Compound	Space group	Theory	Result	expt.
BaAgAs (barium silver arsenide)	P6_3/mmc	r2SCAN+rVV10	energy above the hull (EAH) 0.0 meV atom⁻¹; cohesive energy 3.77 eV atom⁻¹; density 6.49 g/cc	-
C3H3O3F4	C2/c	r2SCAN+rVV10	energy above the hull (EAH) 175 meV atom⁻¹; cohesive energy 4.52 eV atom⁻¹; density 2.07 g/cc	-
RbLi3Se2 (rubidium lithium selenide)	C2/m	r2SCAN meta-GGA	energy above the hull (EAH) 38 meV atom⁻¹; cohesive energy 3.12 eV atom⁻¹; density 3.13 g/cc	-
RaPuBr6 (radium plutonium bromide)	R-3	r2SCAN+rVV10	energy above the hull (EAH) 52 meV atom⁻¹; cohesive energy 3.66 eV atom⁻¹; density 5.21 g/cc; energy of formation including the spin-orbit interaction -1.893 eV atom⁻¹	-
As3GdMn3Na3O15	P6_3/m	r2SCAN+U	energy above the hull (EAH) 0.0 meV atom⁻¹; density 4.44 g/cc	-
KMnVCl6	P312	r2SCAN+U+rVV10	energy above the hull (EAH) 17 meV atom⁻¹; density 2.48 g/cc	-
K2LaPuS4 (potassium lanthanum plutonium sulfide)	P2/m	r2SCAN+rVV10	energy above the hull (EAH) 3 meV atom⁻¹; cohesive energy 4.85 eV atom⁻¹; density 4.41 g/cc; energy of formation including the spin-orbit interaction -2.076 eV atom⁻¹	-
LiPaUSe4 (lithium protactinium uranium selenide)	Imma	r2SCAN+rVV10	energy above the hull (EAH) 66 meV atom⁻¹; cohesive energy 5.14 eV atom⁻¹; density 6.36 g/cc; energy of formation including the spin-orbit interaction -1.502 eV atom⁻¹	-
Ba2CdNpS5 (barium cadmium neptunium sulfide)	Cmc2_1	r2SCAN+rVV10	energy above the hull (EAH) 0.0 meV atom⁻¹; cohesive energy 4.83 eV atom⁻¹; density 5.44 g/cc; energy of formation including the spin-orbit interaction -1.927 eV atom⁻¹	-
rubidium disilicate	C2/c	r2SCAN meta-GGA	energy above the hull (EAH) 10 meV atom⁻¹; cohesive energy 5.50 eV atom⁻¹; density 3.24 g/cc	Rb2Si2O5 (amorphous): density = 3.275 g/cm³
TlAcTa2O7 (thallium actinium tantalum oxide)	P4/mmm	r2SCAN meta-GGA	energy above the hull (EAH) 41 meV atom⁻¹; cohesive energy 6.78 eV atom⁻¹; density 8.80 g/cc; energy of formation including the spin-orbit interaction -2.989 eV atom⁻¹	-
Ca3O18Sc2Se6	R-3c	r2SCAN meta-GGA	energy above the hull (EAH) 0.0 meV atom⁻¹; cohesive energy 4.78 eV atom⁻¹; density 3.75 g/cc	-
LiAgAl2Te4 (lithium silver aluminum telluride)	I-4	r2SCAN+rVV10	energy above the hull (EAH) 0.0 meV atom⁻¹; cohesive energy 3.40 eV atom⁻¹; density 4.72 g/cc; energy of formation including the spin-orbit interaction -0.603 eV atom⁻¹	-
SrTi11O20 (strontium titanium oxide)	P-1	r2SCAN+U	energy above the hull (EAH) 4 meV atom⁻¹; density 4.34 g/cc	-
YInSnBr6	P312	r2SCAN+rVV10	energy above the hull (EAH) 37 meV atom⁻¹; cohesive energy 3.51 eV atom⁻¹; density 4.10 g/cc; energy of formation including the spin-orbit interaction -1.351 eV atom⁻¹	-
KBaRhH6	F-43m	r2SCAN meta-GGA	energy above the hull (EAH) 0.0 meV atom⁻¹; cohesive energy 3.07 eV atom⁻¹; density 3.69 g/cc	-
Cs2CeI4Cl2	C2/m	r2SCAN+rVV10	energy above the hull (EAH) 37 meV atom⁻¹; cohesive energy 3.44 eV atom⁻¹; density 4.40 g/cc; energy of formation including the spin-orbit interaction -1.847 eV atom⁻¹	-
Sr2ScVO6 (strontium scandium vanadium oxide)	Fm-3m	r2SCAN meta-GGA	energy above the hull (EAH) 66 meV atom⁻¹; cohesive energy 6.18 eV atom⁻¹; density 4.99 g/cc	-
LiTlPuBr6 (lithium thallium plutonium bromide)	P-31c	r2SCAN+rVV10	energy above the hull (EAH) 34 meV atom⁻¹; cohesive energy 3.31 eV atom⁻¹; density 5.12 g/cc; energy of formation including the spin-orbit interaction -1.464 eV atom⁻¹	-
As2ClGd5O10	C2/m	r2SCAN meta-GGA	energy above the hull (EAH) 0.0 meV atom⁻¹; cohesive energy 6.16 eV atom⁻¹; density 6.97 g/cc	-
LaPTe	Pnma	r2SCAN+rVV10	energy above the hull (EAH) 15 meV atom⁻¹; cohesive energy 4.90 eV atom⁻¹; density 5.87 g/cc; energy of formation including the spin-orbit interaction -1.469 eV atom⁻¹	-
Ca2BiMnO6 (calcium bismuth manganese oxide)	Cmc2_1	r2SCAN+U	energy above the hull (EAH) 44 meV atom⁻¹; density 5.04 g/cc; energy of formation including the spin-orbit interaction -2.246 eV atom⁻¹	-
RaGdF5 (radium gadolinium fluoride)	C2/c	r2SCAN meta-GGA	energy above the hull (EAH) 0.0 meV atom⁻¹; cohesive energy 5.70 eV atom⁻¹; density 7.03 g/cc; energy of formation including the spin-orbit interaction -4.288 eV atom⁻¹	-
Ca2NbN3 (calcium niobium nitride)	Cmc2_1	r2SCAN meta-GGA	energy above the hull (EAH) 0.0 meV atom⁻¹; cohesive energy 5.57 eV atom⁻¹; density 3.69 g/cc	-